Computed values

At the DFT (r2SCAN) level, Nb4GaC2As (P-6m2) shows an electronic density of states at the Fermi level N(E_F) of 0.33 per eV per atom.